Calculated properties

According to r2SCAN meta-GGA, Ba2CaN4W (#70) has a bulk modulus K of 84 GPa.
According to r2SCAN meta-GGA, BiCoZr2 (#11) has a bulk modulus K of 104 GPa.
At the r2SCAN meta-GGA level, As2GaNi7 (#139) shows a bulk modulus K of 181 GPa.
At the r2SCAN meta-GGA level, CuLuO3 (#62) shows a bulk modulus K of 152 GPa.
According to r2SCAN meta-GGA, Cu2Ge4TaTi (#99) has a bulk modulus K of 144 GPa.
According to r2SCAN meta-GGA, SmRhO3 (Pnma) has a bulk modulus K of 205 GPa.
At the DFT (PBEsol) level, Fr2WOCl5 (I4mm) shows a bulk modulus K of 11 GPa.
At the PET-OMat-S (machine-learned potential) level, Ca2CuGe2Ni (#115) shows a bulk modulus K of 58 GPa.
According to MACE-MPA-0 (machine-learned potential), CoPt2W (#139) has a bulk modulus K of 287 GPa.
At the r2SCAN meta-GGA level, TaWZr (#74) shows a bulk modulus K of 189 GPa.
According to r2SCAN meta-GGA, BaCdO6Se2 (#62) has a bulk modulus K of 54 GPa.
According to PET-OMat-S (machine-learned potential), Fe4IrRhSi2 (P-4m2) has a bulk modulus K of 208 GPa.
At the r2SCAN meta-GGA level, AsAu4Ba2Ge3 (#115) shows a bulk modulus K of 75 GPa.
According to r2SCAN meta-GGA, Ta2MoSi6 (C222) has a bulk modulus K of 202 GPa.
According to r2SCAN meta-GGA, RuPd4 (I4/m) has a bulk modulus K of 182 GPa.
According to r2SCAN meta-GGA, Fe2P3Se (#6) has a bulk modulus K of 150 GPa.
At the r²SCAN+rVV10 level, Te-I shows a bulk modulus K of 25 GPa. When it is measured, the bulk modulus is 24 GPa.
At the MACE-MPA-0 (machine-learned potential) level, AuPO4 (I-4) shows a bulk modulus K of 51 GPa.
According to DFT (PBEsol), Br5Cs2Sc (#123) (at the lattice parameters of Cs2ScCl5) has a bulk modulus K of 23 GPa.
At the r²SCAN+rVV10 level, Bi2CaIn (#123) shows a bulk modulus K of 46 GPa.
According to r2SCAN meta-GGA, Ga6Y5 (#65) has a bulk modulus K of 74 GPa.
At the r2SCAN meta-GGA level, CaFPZn (#129) shows a bulk modulus K of 71 GPa.
According to r²SCAN+U, Al2Fe2HfMgO12V2 (#1) has a bulk modulus K of 203 GPa.
At the r2SCAN meta-GGA level, CuRuSc2 (#123) shows a bulk modulus K of 115 GPa.
According to r2SCAN meta-GGA, HfIr7 (#225) has a bulk modulus K of 335 GPa.
At the r2SCAN meta-GGA level, MgO8Rh3Zn2 (#166) shows a bulk modulus K of 186 GPa.
According to r²SCANh, YAG (Al5O12Y3) (#230) has a bulk modulus K of 191 GPa. Experimentally, Al5O12Y3 (Ia-3d) has a bulk modulus of 178.2 GPa (ceramic).
At the r²SCAN+rVV10 level, BCoLa (#129) shows a bulk modulus K of 68 GPa.
At the PET-OMAD-S (machine-learned potential) level, half-Heusler GeIrTa shows a bulk modulus K of 228 GPa.
At the r2SCAN meta-GGA level, SnTa2W (#131) shows a bulk modulus K of 215 GPa.
According to r2SCAN meta-GGA, Al5NiY3 (#189) has a bulk modulus K of 87 GPa.
At the r2SCAN meta-GGA level, Al7Ru9 (#221) shows a bulk modulus K of 230 GPa.